{"formula": "tetragonal AgGaI4", "sg": "I-4", "xc": "r2SCAN+rVV10", "unit-cell volume (12 atoms) [Å³]": 459.7, "volume per atom [Å³]": 38.31}
{"formula": "orthorhombic Ti6W3Co2Ni", "sg": "Cmmm", "xc": "GGA-PBEsol", "unit-cell volume (24 atoms) [Å³]": 341.3}
{"formula": "triclinic Hf2NbWC3", "sg": "P-1", "xc": "r²SCAN", "unit-cell volume [Å³]": 181.4, "number of atoms in the cell": 14, "volume per atom [Å³]": 12.96}
{"formula": "HgSbO2I", "sg": "P21/m", "xc": "HSE06+D3", "unit-cell volume [Å³]": 239.9, "number of atoms in the cell": 10}
{"formula": "tetragonal La2Y2O", "sg": "P4/mmm", "xc": "r²SCAN", "unit-cell volume (5 atoms) [Å³]": 131.2}
{"formula": "rutile tin dioxide", "sg": "P42/mnm", "xc": "GGA-PBE", "unit-cell volume (6 atoms) [Å³]": 75.71}
{"formula": "tetragonal magnesium indium sulfide", "sg": "P4122", "xc": "r²SCAN", "unit-cell volume (28 atoms) [Å³]": 621.9}
{"formula": "tetragonal MgLaAgSn2", "sg": "I-4m2", "xc": "r2SCAN-L", "unit-cell volume [Å³]": 255.5, "number of formula units Z": 2, "volume per atom [Å³]": 25.55}
{"formula": "rhombohedral TaV2C2", "sg": "R-3m", "xc": "r2SCAN-L", "unit-cell volume (hexagonal axes, 15 atoms) [Å³]": 167.4}
{"formula": "CsCl-type cesium auride", "sg": "Pm-3m", "xc": "revPBE+D3", "unit-cell volume (2 atoms) [Å³]": 78.56, "volume per atom [Å³]": 39.28}
{"formula": "orthorhombic Mn2PdBi2", "sg": "Imm2", "xc": "r2SCAN+rVV10", "unit-cell volume [Å³]": 895.2, "number of atoms in the cell": 40}
{"formula": "scheelite-type sodium bismuth tungstate", "sg": "I-4", "xc": "r²SCAN", "unit-cell volume [Å³]": 317.6, "number of formula units Z": 2, "volume per atom [Å³]": 13.23}
{"formula": "orthorhombic CsAsI4", "sg": "Cmmm", "xc": "r²SCAN", "unit-cell volume [Å³]": 604.3, "number of formula units Z": 2}
{"formula": "tetragonal GePbC", "sg": "I41md", "xc": "r²SCAN", "unit-cell volume [Å³]": 246.0, "number of atoms in the cell": 12}
{"formula": "orthorhombic Fe5Se6", "sg": "C222", "xc": "r²SCAN", "unit-cell volume [Å³]": 526.7, "number of atoms in the cell": 22, "volume per atom [Å³]": 23.94}
{"formula": "diamond cubic silicon", "xc": "GGA-PBE", "unit-cell volume (8 atoms) [Å³]": 163.4}
{"formula": "triclinic LiV3O3F7", "sg": "P1", "xc": "r2SCAN+U", "unit-cell volume (28 atoms) [Å³]": 334.9, "volume per atom [Å³]": 11.96}
{"formula": "TlBi2", "sg": "P6/mmm", "xc": "vdW-DF-cx", "unit-cell volume (3 atoms) [Å³]": 95.90}
{"formula": "B2 VFe", "xc": "PET-OMat-S (machine-learned potential)", "unit-cell volume (2 atoms) [Å³]": 23.83}
{"formula": "Pb2TiRuO6", "sg": "I4/m", "xc": "SevenNet-l3i5 (machine-learned potential)", "unit-cell volume (20 atoms) [Å³]": 251.5}
{"formula": "monoclinic V5Cu", "sg": "P2/m", "xc": "PET-OMAD-S (machine-learned potential)", "unit-cell volume [Å³]": 76.05, "number of atoms in the cell": 6, "volume per atom [Å³]": 12.68}
{"formula": "cubic AuSnSb", "sg": "F-43m", "xc": "GGA-PBEsol", "unit-cell volume (12 atoms) [Å³]": 304.7}
{"formula": "trigonal Mo3Rh2Pt", "sg": "P3m1", "xc": "mBEEF", "unit-cell volume (Z = 1) [Å³]": 87.80}
{"formula": "CsNaS", "sg": "R-3m", "xc": "PET-OMAD-S (machine-learned potential)", "unit-cell volume (hexagonal axes, Z = 6) [Å³]": 599.7}
{"formula": "rhombohedral ordered AlTe0.5Se0.5", "sg": "R3m", "xc": "PBE+D3(BJ)", "unit-cell volume (hexagonal axes, 12 atoms) [Å³]": 329.3}
{"formula": "Hf3TiC4", "sg": "P4/mmm", "xc": "GGA-PBEsol", "unit-cell volume [Å³]": 93.63, "number of formula units Z": 1}
{"formula": "Mo2O5", "sg": "C2/c", "xc": "PBE0", "unit-cell volume [Å³]": 841.7, "number of formula units Z": 8}
{"formula": "Ba2BN2H", "sg": "R-3m", "xc": "PET-MAD-S 1.6 (machine-learned potential)", "unit-cell volume (hexagonal axes) [Å³]": 390.4, "number of formula units Z": 3}
{"formula": "ZnIn2S4", "sg": "P3m1", "xc": "r²SCAN", "unit-cell volume [Å³]": 162.3, "number of atoms in the cell": 7}
{"formula": "RbHg2Se2I", "sg": "Cmcm", "xc": "r2SCAN+rVV10", "unit-cell volume (Z = 4) [Å³]": 898.8}
{"formula": "Cs3CeCu2Br9", "sg": "P-3m1", "xc": "r2SCAN+rVV10", "unit-cell volume (15 atoms) [Å³]": 476.4}
{"formula": "tetragonal SnHgSeTe", "sg": "P4/mmm", "xc": "GGA-PBE", "unit-cell volume [Å³]": 116.0, "number of formula units Z": 1}